Calculated properties

r2SCAN+rVV10 gives monoclinic CuCd3Br8 (C2/m) an electron effective mass along the b axis of 34 m0 and an electron effective mass along a direction 2° from [001] of 35 m0.
DFT-r2SCAN predicts that cubic PuGa (Pm-3m) has a V/N of 22.8 Å3/atom.
DFT-r2SCAN predicts that cubic CuSnSb (F-43m) has a minimum copper–antimony bond distance d_min of 2.82 Å and a minimum copper–tin bond distance d_min of 2.82 Å.
r2SCAN+U+rVV10 gives trigonal NiTcI6 (P-31m) an enthalpy of formation of -0.22 eV per atom.
r2SCAN+rVV10 predicts that monoclinic NaCeBr4 (C2/m) has an energy above the hull (EAH) of 68 meV atom⁻¹, a crystal binding energy relative to isolated atoms of 3.89 eV per atom and a density ρ of 3.98 g/cm3.
DFT-HSE06 predicts that MnHfSe4 (P2/m) has a calculated band gap of 0.18 eV.
r2SCAN shifted to the HSE06 gap predicts that hexagonal Y3NiAlS7 (P63) has a refractive index in the long-wavelength limit of 2.45, an electronic contribution to the dielectric constant of 5.98, a refractive index at 589 nm of 2.57, a long-wavelength Δn of 0.034, an optical anisotropy Δn (589 nm) of 0.061 and an Abbe number Vd of 14.
DFT-r2SCAN predicts that Sr in dilute solid solution in tetragonal Mo5Si3 (I4/mcm) (remark: it replaces Mo; with a chemical potential of -0.31 eV for the replaced atom) has a solution energy referenced to the solute's elemental chemical potential of 3.77 eV.
r2SCAN+rVV10 gives monoclinic CsPaSe2 (P21/m) an enthalpy of formation of -1.50 eV per atom.
DFT-r2SCAN predicts that tetragonal BaAuIn5 (P4/mmm) has a n(Ba 5p) per atom summed over filled states of 5.9, a band center ε_5p − EF of occupied Ba states of -13.56 eV, a n(Au 5d) per atom summed over filled states of 9.5, a band center ε_5d − EF of occupied Au states of -5.25 eV, a n(In 5s) per atom summed over filled states of 1.4 and a band center ε_5s − EF of occupied In states of -5.07 eV.
r2SCAN+U predicts that a random alloy of Mn0.75Fe0.25SiO3 (P21/c) has a density ρ of 3.83 g/cm3 and a volume in excess of the Vegard's law prediction of 0.0 %.
r2SCAN+rVV10 gives HgCd2Te2Se (Cmc21) (at 300 K) a phonon frequency below which 50% of the heat is carried of 17 cm-1 and a phonon frequency below which 90% of the heat is carried of 74 cm-1.
DFT-r2SCAN predicts that tetragonal MgNi4As2 (P42/mnm) (remark: metallic, and in good metals electrons carry most of the heat) has an electronic contribution to the thermal conductivity at 300 K (Wiedemann–Franz law) of 24 W/m-K, a K/μ of 3.45, a longitudinal sound velocity of 5.34 km/s, a shear-wave speed cs of 2.44 km/s, a Debye sound velocity vD of 2.75 km/s, a Debye temperature θD of 346 K and a minimum phonon thermal conductivity of 1.0 W/m-K.
HSE06 with spin-orbit coupling gives orthorhombic In2BiSb (Cmmm) a bandgap calculated using HSE06 with SOC of 0.00 eV and an E_inv (HSE06, negative for inverted bands) of -0.47 eV.
r2SCAN+U predicts that the (001) surface of Sr2FeTaO6 (P21/c) (ending in 2 O over FeTa, from the bulk band edges) has a surface electron affinity χ of 3.71 eV.
DFT-HSE06 gives tetragonal LiCe2CuO2Te2 (P-4m2) a calculated lowest direct bandgap of 2.62 eV.